Computed values

Formula & Space group & Functional & Formation energy per atom [eV per atom] \\
\hline
Al$_{4}$CaFe & Pmma, #51 & DFT-r2SCAN & -0.26 \\
MgCr2(PO4)2 & P-1 & r2SCAN+U & -2.46 \\